DFT results

crystal; symmetry; functional; remark; result
YBiAl2Se6; Pm, #6; r2SCAN+rVV10; -; magnetic moment 0.00 μB/formula unit
Ca15NiO16; Immm, #71; r2SCAN0; the magnetic order is undecided; net magnetic moment 0.00 μB/formula unit
Ru2OBr2Cl4; C2/m, #12; r2SCAN+rVV10; -; total spin moment 0.00 μB per formula unit
tetragonal spinel Mn3O4; -; r2SCAN+U+rVV10; -; total spin moment 0.00 μB per formula unit